According to HSE06 with spin–orbit coupling, Bi2GeTe4 [R-3m, rhombohedral] has a S_undoped(300 K) of -28 μV K⁻¹, a S_undoped(600 K) of 44 μV K⁻¹ and a S_undoped(900 K) of 59 μV K⁻¹.

At the r2SCAN+rVV10 level, Mo3ReSb4O4F36 [P1, triclinic] shows a compression modulus of 18 GPa.

According to r2SCAN+rVV10, P42/n Zr3Si(100) on I4/mmm Sr2ZnN2(001) has a minimum distance across the interface d_min of 2.05 Å and an interface dipole of 2.59 eV.

According to r2SCAN meta-GGA, the paramontroseite vanadium dioxide (001) surface (O-terminated, with O and V beneath) has a sphere-integrated magnetic moment of the topmost vanadium atoms of 0.72 μ_B.

At the r2SCAN+rVV10 level, the PdTe homobilayer (remark: this method failed a lab check: work of separation) shows a work of separation W_sep of 0.847 J/m².

At the r2SCAN+U level, vanadium(II) phosphate [P-1, triclinic] shows an energy above hull (E_hull) of 49 meV/atom and a theoretical density of 3.81 g/cc.

According to r2SCAN meta-GGA, Ta2Nb4C3S3 [C2/c, monoclinic] has a total DOS at the Fermi energy calculated with SOC of 0.43 per eV per atom and a cohesive energy with SOC of 6.91 eV atom⁻¹.

At the HSE06+BSE level, InPS4 [I-4, tetragonal] (ε_[001] = +1.5%, uniaxial) shows a lowest direct exciton binding energy of 0.388 eV and a refractive index at λ = 589 nm from the Bethe–Salpeter equation of 2.578. Experimentally, unstrained InPS4 (I-4) has a refractive index of 2.4159 (at 643.8 nm, along c).

At the r2SCAN+rVV10 level, V4SiTe4 [Pbam, orthorhombic] shows a maximum integrated spin magnetization within an atomic sphere of 0.59 μ_B.

According to r2SCAN meta-GGA, KTb2CuS4 [Cmcm] (at 300 K) has a third-order anharmonic force in classically sampled thermal configurations as a percent of the harmonic force of 20, a 4ph percentage of the scattering rate of heat-carrying modes of 14 and a percentage of lattice thermal conductivity from wave-like tunnelling of 5.

According to r2SCAN+rVV10, FrTlS [Pnma, orthorhombic] has an energy above hull (E_hull) of 0.0 meV/atom, a theoretical density of 7.00 g/cc and an E_form (SOC) of -0.861 eV atom⁻¹.

According to r2SCAN meta-GGA, ScGe2 [Cmcm] (at 300 K) has a median vg of heat-carrying phonons along the κ_max direction of 2.2 km/s and a κ-weighted median phonon lifetime for transport along the most conductive direction of 8.7 ps.

According to r2SCAN meta-GGA, V2Mn3Ga [Cmmm, orthorhombic] has a relative change in magnetic moment per unit volumetric strain, (dM/M)/(dV/V) of 1.21 and a K of 95.8 GPa.

According to r2SCAN+rVV10, Cd3BeSe4 [P-43m] has a pressure dependence ∂νi/∂P of the highest-frequency vibration of 13.7 cm-1/GPa, a mode Grüneisen parameter γ of the highest optical phonon of 1.93, a lowest Grüneisen parameter among modes from 50 cm-1 upward of -1.2 and a bulk modulus of 60 GPa.

According to r2SCAN meta-GGA, Ca4ScNb3N8 [R-3m, rhombohedral] has a maximum ρλ over the transport axes of 23.6 ×10⁻¹⁶ Ω m².

According to r2SCAN meta-GGA, MgAgAu2 [I4/mmm, tetragonal] has a N_4d(EF) of Ag in states/(eV·Ag atom) of 0.036 and a N_5d(EF) of Au in states/(eV·Au atom) of 0.067.